Calculated properties

Fr2NaGa3F12 (R-3m)
functional: r2SCAN shifted to the HSE06 gap
n(E ⊥ c) at 589 nm: 1.48
refractive index n_c at 589 nm: 1.49

Sr2TaN3 (C2/c), point defect Ti_Ta
functional: HSE06
charge-state transition level (3+/2+) referenced to the VBM: 0.43 eV
charge-state transition level (3+/2+) under the CBM: 3.08 eV